Calculated properties

CaHgF4 in P4/mmm by SOGGA -> excess enthalpy over a mechanical mixture of Fm-3m CaF2 and Fm-3m HgF2 1.364 meV per atom